Computed values

Fe2Ni5 (C2/m) was studied in DFT-r2SCAN (remark: another spin order may be lower), where its magnetic moment equals 9.10 μB/formula unit.

Within DFT-r2SCAN, Pd3Ag2Zn (P4/mmm) is found to have a magnetic moment of 0.00 μB/formula unit.

WCo5PtAl (Amm2) was studied in optPBE-vdW (remark: another spin order may be lower), where its magnetic moment equals 3.71 μB/formula unit.

Within r2SCAN+rVV10, Be3GeP2Te2 (P-4m2) is found to have a magnetic moment of 0.00 μB/formula unit.